Simulation summary

Compound  Symmetry  Theory  AFM transition temperature TN with 4f local moments omitted [K]  Mean-field ordering temperature excluding 4f moments [K]  Curie–Weiss temperature excluding 4f moments [K]  Bandwidth of spin-wave excitations [meV]  Maximum magnon velocity [km s⁻¹]  Smallest spin wave velocity [km s⁻¹]
Nd5Fe2B6  R-3m  r²SCAN  103  235  -106  173  65  18